{"compound": "LaScCu2 intermetallic", "space_group": "No. 166", "method": "DFT (r2SCAN)", "mean interband ε2 from 800 to 2500 nm": 34}
{"compound": "YNiPd", "space_group": "Imma", "method": "DFT (r2SCAN)", "mean interband ε2 from 800 to 2500 nm": 46}
{"compound": "FeZn3 intermetallic", "space_group": "No. 194", "method": "DFT (r2SCAN)", "mean interband ε2 from 800 to 2500 nm": 47}
{"compound": "TaMnB4", "space_group": "P6/mmm", "method": "DFT (r2SCAN)", "mean interband ε2 from 800 to 2500 nm": 24}
{"compound": "La5Al2Sn5", "space_group": "C2/m", "method": "DFT (r2SCAN)", "mean interband ε2 from 800 to 2500 nm": 30}
{"compound": "Mg3Ru2CuSn3 intermetallic", "space_group": "No. 189", "method": "DFT (r2SCAN)", "mean interband ε2 from 800 to 2500 nm": 30}
{"compound": "Ca3Pd2Pt7 intermetallic", "space_group": "No. 166", "method": "DFT (r2SCAN)", "mean interband ε2 from 800 to 2500 nm": 47}
{"compound": "La3RhAg2 intermetallic", "space_group": "No. 65", "method": "DFT (r2SCAN)", "mean interband ε2 from 800 to 2500 nm": 28}